Pb2Cd2SnSe5 [P-1], ordering with P-1 symmetry, 50% of pairs unlike by r2SCAN meta-GGA (remark: doubtful: it includes the strain energy of another functional's geometry) => total energy with respect to the C2/m-ordered phase -3.178 meV per atom